Simulation summary

* Sc2Ru6B (Fm-3m): LDA density of states N(E) averaged over approximately EF ± 0.2 eV 1.394 states/eV per atom
* sphalerite-type CdTe: PET-OMat-S (machine-learned potential) average lattice thermal conductivity at 300 K 5.824 W/(m·K), Tr(κL)/3 at 300 K with zero isotopic mass variance 5.929 W/(m·K); vs experimental value: thermal conductivity 0.06 W/(cm K) (zincblende)